Ni2Pt5B4 (C2/m) by r2SCAN -> formation energy from the elements -0.2 eV per atom
chalcopyrite BeSnP₂ by HSE06 -> calculated E_gap 1.6 eV